Simulation summary

[r²SCAN] Mn2NiGaC (space group P4/mmm): formation energy per atom = -0.13 eV per atom
[r²SCAN+rVV10] GaAuLi4 (space group I4/mcm), spin-paired calculation: formation energy per atom = -0.26 eV per atom
[r²SCAN] Ag3Cu2Ru2La12 (space group Immm): formation energy per atom = -0.19 eV per atom
[rev-vdW-DF2] 2H-lead iodide (space group P-3m1): formation energy per atom = -0.63 eV per atom [lab value: formation enthalpy -41.85 kcal/mol (CdI2 type, 298 K)]